DFT results

Q: What does r²SCAN with spin–orbit coupling give for electrons in Al2AsP (space group I-42d)?
A: The Seebeck coefficient at 600 K and a carrier concentration of 1e+18 cm⁻³ is -550 uV/K, the Seebeck coefficient at 600 K and a carrier concentration of 1e+19 cm⁻³ is -353 uV/K, the Seebeck coefficient at 600 K and a carrier concentration of 1e+20 cm⁻³ is -169 uV/K and the Seebeck coefficient at 600 K and a carrier concentration of 1e+21 cm⁻³ is -50 uV/K.

Task: estimate the DFT-r2SCAN result for the tetragonal Cu₂BeSnS₄(111) surface (space group #121) (remark: may be polar).
Answer: surface energy 0.5 J/m^2

Task: estimate the DFT-r2SCAN result for trigonal CaZn₂N₂ (space group #164).
Answer: NN Zn–N separation 2.08 angstrom and NN Ca–N separation 2.53 angstrom

Task: estimate the r²SCAN+U result for tetragonal CoMn₂O₄ (cobalt manganite) (space group #76).
Answer: theoretical smallest direct gap 1.15 eV

Q: What does DFT-r2SCAN give for orthorhombic CaMgGa₃ (space group #63)?
A: The density of electronic states at ε_F is 0.38 per eV per atom.

Task: estimate the DFT-r2SCAN result for orthorhombic TiMnSb (space group #62).
Answer: Sb 5p electron count per atom (filled states) 4.0 and mean energy of the filled antimony 5p states measured from the Fermi level -4.16 eV

Task: estimate the DFT-r2SCAN result for orthorhombic Pd₇Cu₂Ag₃ (space group #69).
Answer: V_zz at the Cu nucleus -1.09 ×10²¹ V/m², (V_xx − V_yy)/V_zz at the Cu site 0.06, Cu quadrupolar coupling constant C_Q (absolute value) 5.80 MHz and highest Cu NQR frequency 2.90 MHz

Q: What does DFT-r2SCAN give for orthorhombic Gd₃InS₆ (space group #58)?
A: The electron effective mass is 0.69 mₑ.

Task: estimate the DFT (LDA) result for Ti6Mn3TlIn2 (space group Cmmm).
Answer: D(E) averaged from about 0.4 eV below to about 0.4 eV above E_F 0.617 states/eV per atom

Q: What does DFT-r2SCAN give for Ca2PtGa6 (space group P-3m1)?
A: The density of electronic states at ε_F is 0.39 per eV per atom.

Task: estimate the DFT-r2SCAN result for NaAl3Si3O11 (space group Cc).
Answer: average volume per atom 13 Å^3/atom

Task: estimate the r²SCAN+U result for cubic Cs₂NaPuBr₆ (space group #225).
Answer: total magnetic moment per atom 0.5 μB per atom

Task: estimate the DFT-HSE06 result for orthorhombic Ba₆Ti₅OS₁₅ (space group #20).
Answer: high-frequency dielectric constant 6.86, refractive index (RI) 2.62, birefringence magnitude 0.169, normal-incidence reflectivity from ε_∞ 0.200 and high-frequency polarizability α_∞ 100 Å³ per formula unit

Task: estimate the r²SCAN+U result for orthorhombic Y₃FeO₆ (space group #36) (for T = 600 K).
Answer: intragranular κ_lat along the a axis (grain size 100 nm) 2.2 W/m-K, intragranular κ_lat along the b axis (grain size 100 nm) 1.9 W/m-K and lattice thermal conductivity κ_L of an individual 100 nm crystallite along the c axis 2.9 W/m-K

Q: What does DFT-HSE06 give for Ca5Co2Sc2O12 (space group C2)?
A: The theoretical E_g is 3.1 eV.

Task: estimate the DFT-r2SCAN result for rhombohedral BaGe(SO₄)₂ (space group #166).
Answer: electron effective mass in the ab plane 0.95 mₑ

Task: estimate the r²SCAN+rVV10 result for orthorhombic Sr₂BiGaSe₅ (space group #36) (for T = 600 K).
Answer: frequency below which phonons contribute 50% of κ_L in 100 nm grains 38 cm-1 and frequency below which phonons contribute 90% of κ_L in 100 nm grains 121 cm-1

Task: estimate the HISS result for tetragonal ZrZnAl₂ (space group #123).
Answer: theoretical E_g 0.0 eV

Task: estimate the DFT-r2SCAN result for trigonal PdCrIrO₆ (space group #163).
Answer: theoretical band gap of the insulating spin channel 0.44 eV

Q: What does r²SCAN+U give for Rb2PuBr2Cl4 (space group C2/m)?
A: The NN Pu–Cl separation is 2.60 angstrom, the NN Pu–Br separation is 2.77 angstrom and the NN Rb–Cl separation is 3.42 angstrom.

Q: What does SCAN give for cubic Cr₂Co (space group #227) (remark: doubtful: it includes the strain energy of another functional's geometry)?
A: The E_f is 0.6 eV per atom.

Q: What does r²SCAN+rVV10 with HSE06 band edges give for Se vacancy in NbSeCl3 (space group P2/c) (in the growth that favours it most)?
A: The formation energy in the 0 charge state with the Fermi level at the valence band maximum is 0.62 eV.

Task: estimate the DFT-r2SCAN result for trigonal HfTiCAs (space group #164).
Answer: single-crystal elastic constant C11 272 GPa, single-crystal elastic constant C12 108 GPa, single-crystal elastic constant C13 134 GPa, single-crystal elastic constant C33 325 GPa, single-crystal elastic constant C44 154 GPa and single-crystal elastic constant C14 -13.9 GPa

Task: estimate the DFT-r2SCAN result for CaAuSn (space group Imm2).
Answer: SC gap 0.047 meV, London penetration depth λ_L 68 nm, coherence length ξ 1700 nm, electronic specific heat coefficient γ including electron-phonon enhancement 3.7 mJ/(K² mol of formula units), D(E_F) including both spins 0.37 per eV per atom and plasma frequency 3.5 eV